Calculated properties

We ran GGA-PBEsol on the (010) Pb$_2$FeBiO$_6$ surface (C2/m) (thickness t = 5.7 Å) (remark: not the ground state) and found that its maximum site-projected spin moment is 1.912 μ_B. We ran r2SCAN shifted to the HSE06 gap+SOC on PbMgSn$_2$Cl$_8$ (P2/m) and found that its direct absorption edge (α = 1 μm⁻¹) is 3.28 eV, its computed offset of the absorption onset above the band gap is 0.12 eV, its direct absorption edge (α = 10 μm⁻¹) is 3.62 eV, its absorption coefficient at 589 nm from direct transitions is 0.00 per μm and its ideal solar cell efficiency η (thickness L = 0.5 μm, direct absorption) is 2.3 %. We ran r2SCAN+rVV10 with HSE06 band edges on Si on Al's site in CuZn2AlTe4 (I-42m) and found that its trap level E$_t$ − E$_v$ (+/0) is 1.35 eV, its trap depth E$_c$ − E$_t$ (+/0) is 0.91 eV, its trap level E$_t$ − E$_v$ (0/−) is 1.49 eV and its trap depth E$_c$ − E$_t$ (0/−) is 0.76 eV. We ran r²SCAN on La$_4$Pt$_3$Au (Pmm2) and found that its incompressibility is 84 GPa. When CsScTe$_2$ (P6$_3$/mmc) is calculated with SevenNet-0 (machine-learned potential), the lowest zone-center optical phonon frequency (negative if imaginary) is 20.33 1/cm. We ran r2SCAN with HSE06 band edges on a chlorine substitutional on sulfur in Li$_3$BS$_3$ (Pnma) (8d site (0.08, 0.59, 0.24), growth conditions most favorable to the defect) and found that its energy of formation for net charge +1 with the electron chemical potential at the VBM is -0.35 eV, its energy of formation for net charge 0 with the electron chemical potential at the VBM is 2.56 eV and its energy of formation for net charge -1 with the electron chemical potential at the VBM is 5.83 eV. We ran MACE-MPA-0 (machine-learned potential) on MgCdZn2O4 (Pm) (remark: without LO-TO splitting) and found that its ω$_{max}$(Γ) is 547 1/cm. When Sr2GeSi (Amm2) is calculated with r²SCAN, the plasma energy ħω_p is 2.30 eV, the rms electron group velocity at E$_F$ is 4.64 ×10⁵ m/s, the product of resistivity and mean free path is 45.4 ×10⁻¹⁶ Ω m², the lowest plasma frequency ω$_p$ is 1.42 eV, the largest principal plasma frequency is 3.00 eV and the ρλ product along the best axis is 28.8 ×10⁻¹⁶ Ω m². When interfacial Pt_Ti in Ti$_5$Si$_3$(10$\bar{1}$1)/Si(001) (sheet concentration of 1.69×10¹⁴ atoms/cm²) is calculated with r²SCAN (remark: another sort of site lies lower; a nearly equal site gives another shift; an idealized interface; this method failed its lab check), the change in n-type Schottky barrier height (doped − undoped) is 0.29 eV. We ran HSE on a carbon substitutional on oxygen in a-SnO$_2$ (site average) (remark: this method failed its lab check; a learned potential made the glass; often metastable) and found that its trap level E$_t$ − E$_v$ (2+/0) is 2.87 eV and its trap depth E$_c$ − E$_t$ (2+/0) is -0.56 eV. When Sc$_{12}$Co$_6$In (Im$\bar{3}$) is calculated with r²SCAN (remark: metallic, and in good metals electrons carry most of the heat), the bulk-to-shear modulus ratio is 1.80, the longitudinal sound velocity v$_L$ is 5.32 km/s, the S-wave velocity V$_S$ is 3.00 km/s, the Debye-averaged speed of sound is 3.34 km/s, the Debye characteristic temperature is 372 K and the amorphous limit of the lattice thermal conductivity is 0.88 W/m·K. When NaAgIn$_2$Se$_4$ (C2) is calculated with GGA-PBEsol, the cell parameter a is 8.901 angstrom, the lattice parameter b is 11.61 angstrom, the lattice constant c is 6.295 angstrom, the mass density is 4.885 g/cm^3 and the average distance from each atom to its closest neighbor is 2.626 angstrom. When Hf$_2$S (P6$_3$/mmc) is calculated with DFT-LDA, the volume per atom is 18 Å³/atom. We ran r2SCAN+rVV10 on K$_3$YBi$_2$Te$_6$ (C2/m) and found that its electron mass parallel to the b-axis is 0.30 m_e, its m$_e$* along a is 0.31 m_e and its effective mass of electrons along the ab-plane normal is 8.1 m_e. When Ca$_2$AlO$_4$ (I4/mmm) is calculated with SevenNet-l3i5 (machine-learned potential), the shear modulus (VRH average) is 50.77 GPa, the polycrystalline Young's modulus (Hill) is 135.2 GPa, the C$_{11}$ is 207.0 GPa, the C$_{12}$ is 72.36 GPa, the C$_{13}$ is 106.7 GPa and the C$_{33}$ is 231.9 GPa. We ran r2SCAN+rVV10 on 1L PtS$_2$ on a Pd (100) electrode and found that its unrelaxed W$_{sep}$ is 1.899 J m⁻², its out-of-plane spacing between the 2D layer and the electrode is 2.028 angstrom, its contact work function is 5.172 eV and its change in vacuum level upon adsorption of the 2D material is 0.228 eV.